Simulation summary

Calculations on In<sub>4</sub>PdSr in Cmcm, orthorhombic with r²SCAN yield a K<sub>0</sub> of 56 GPa.

Calculations on Au<sub>8</sub>Ta in I4/mmm, tetragonal with r²SCAN yield a principal component of the electric field gradient at the tantalum site of -18.4 ×10²¹ V/m², an asymmetry parameter of the electric field gradient at Ta of 0.00, a magnitude of the Ta quadrupole coupling constant of 1409 MHz and a max. NQR freq. (Ta) of 302 MHz.

Calculations on BaCaCdP2 in Cmc21 with r2SCAN+rVV10 yield an average net Bader charge per Ba atom of 1.34 e, an average net Bader charge per Ca atom of 1.41 e, an average net Bader charge per Cd atom of 0.34 e and an average net Bader charge per P atom of -1.55 e.

Calculations on PuCe<sub>4</sub>O<sub>10</sub> in I4/mmm, tetragonal with r2SCAN+U yield a highest spin moment in any atom-centred sphere of 3.62 μB.